Formula	Space group	System	Functional	Remark	Result
CaF2-type nickel disilicide	-	-	DFT-HSE06	-	lowest optical phonon at the zone centre (negative if imaginary) 312.1 cm⁻¹
InAgAuPd	I-4m2, #119	-3.6% biaxial strain parallel to (100), zero out-of-plane strain	DFT-PBEsol	-	lowest optical phonon at the zone centre (negative if imaginary) 115.1 cm⁻¹
ScB3N4	P-4m2, #115	at the lattice parameters of AlB3N4	DFT-HSE06	-	lowest optical phonon at the zone centre (negative if imaginary) -56.58 cm⁻¹
AgSr2Br5	C2/c	-	DFT-PBEsol	-	lowest optical phonon at the zone centre (negative if imaginary) 25.49 cm⁻¹; mean electronic relative permittivity 4.140; long-wavelength refractive index (mean over directions) 2.035
LiSr2BiO	P4/mmm	-	PBEsol+D3(BJ)	-	lowest optical phonon at the zone centre (negative if imaginary) 60.49 cm⁻¹
GaAl2P2As	P3m1	+1% uniaxial strain along [11-20]	DFT-r2SCAN	-	lowest optical phonon at the zone centre (negative if imaginary) 73.36 cm⁻¹; mean lattice thermal conductivity at 300 K 43.65 W/(m K); lattice thermal conductivity across the c axis at 300 K 48.94 W/(m K); lattice thermal conductivity along the c axis at 300 K 33.09 W/(m K); mean lattice thermal conductivity at 300 K with a single isotope of each element 44.33 W/(m K)
Al4NiCuIr2	C222, #21	-	DFT-PBEsol	-	lowest optical phonon at the zone centre (negative if imaginary) 93.54 cm⁻¹
Ti2TaHfN2	Pm, #6	-	DFT-PBEsol	-	lowest optical phonon at the zone centre (negative if imaginary) 89.47 cm⁻¹; electron-phonon coupling constant λ 0.378; electrons' mean free path at 300 K 4.693 nm
AlCo4Ti5	P4/mmm, #123	-	DFT (LDA)	doubtful: it relaxed to a cell whose proportions differ from the given one's by over 8%	lowest optical phonon at the zone centre (negative if imaginary) 55.27 cm⁻¹
ordered Mg0.5Zn0.5S0.75Se0.25	P3m1, #156	-	DFT-PBEsol	-	lowest optical phonon at the zone centre (negative if imaginary) 36.63 cm⁻¹; mean electronic relative permittivity 5.310; long-wavelength refractive index (mean over directions) 2.304
black phosphorus (P)	-	shear strain of +4.5% between the [100] and [001] directions	rVV10	-	lowest optical phonon at the zone centre (negative if imaginary) 128.7 cm⁻¹
ordered Hg0.75Zn0.25Te	Amm2, #38	-	DFT-PBEsol	-	lowest optical phonon at the zone centre (negative if imaginary) 16.46 cm⁻¹